First-principles data

r2SCAN meta-GGA gives the magnesium molybdenum sulfide MgMo<sub>3</sub>S<sub>4</sub> (P-1, #2) a V<sub>zz</sub> at the Mg nucleus of -1.93 ×10²¹ V/m², an EFG asymmetry parameter η at the Mg site of 0.67, a magnitude of C<sub>Q</sub>(Mg) of 9.28 MHz and a highest nuclear quadrupole resonance frequency of magnesium of 2.59 MHz.